Calculated properties

monoclinic Ca₃Ga₂TiO₈ in Pc; DFT-HSE06; theoretical minimum direct band gap 3.23 eV
K2LiScF6 in P-3m1; r2SCAN0; theoretical minimum direct band gap 10.34 eV; calculated density 2.76 g cm⁻³; energy relative to competing phases 89 meV/atom